{"formula": "NbPdGe", "sg": "Pnma", "xc": "PET-OMat-S (machine-learned potential)", "ΘD (elastic) [K]": 361.2}
{"formula": "HfCuAl2", "sg": "P4/mmm, #123", "xc": "DFT (PBEsol)", "ΘD (elastic) [K]": 419.7}
{"formula": "MgRuGa", "sg": "Amm2, #38", "xc": "DFT (PBEsol)", "ΘD (elastic) [K]": 413.3}
{"formula": "AuCu2Zn", "sg": "I-4m2, #119", "xc": "DFT (PBEsol)", "ΘD (elastic) [K]": 255.8}
{"formula": "Pd2AlGa", "sg": "P4/mmm, #123", "xc": "HSE12", "ΘD (elastic) [K]": 319.1}
{"formula": "Hf2FeCu", "sg": "P4/mmm, #123", "xc": "HSE06 hybrid DFT", "ΘD (elastic) [K]": 337.5}
{"formula": "Sc2RuPd", "sg": "P4/mmm, #123", "xc": "DFT (PBEsol)", "ΘD (elastic) [K]": 378.5}
{"formula": "ZnYSn2", "sg": "P4/mmm, #123", "xc": "DFT (PBEsol)", "ΘD (elastic) [K]": 227.9}
{"formula": "InGa3As2Sb2", "sg": "Amm2, #38", "xc": "PET-MAD-S 1.6 (machine-learned potential)", "ΘD (elastic) [K]": 260.2}
{"formula": "Y2Sc2AlN5", "sg": "Immm, #71", "xc": "DFT (PBEsol)", "ΘD (elastic) [K]": 715.1}
{"formula": "TaIr5", "sg": "C2/m, #12", "xc": "DFT (PBEsol)", "ΘD (elastic) [K]": 419.8}
{"formula": "SrCuO2", "sg": "Cmmm, #65", "xc": "DFT (PBEsol)", "ΘD (elastic) [K]": 396.2}
{"formula": "Cd5S3Te2", "sg": "Imm2, #44", "xc": "DFT (PBEsol)", "ΘD (elastic) [K]": 190.1}
{"formula": "InCrGaF6", "sg": "C2, #5", "xc": "DFT (PBEsol)", "ΘD (elastic) [K]": 222.8}
{"formula": "MnCo2In", "sg": "Fm-3m, #225", "case": "fixed MnCo2Al cell", "xc": "DFT (PBEsol)", "ΘD (elastic) [K]": 480.1}
{"formula": "Sc3CuAg2Se6", "sg": "P-31m", "xc": "DFT (PBEsol)", "ΘD (elastic) [K]": 256.4}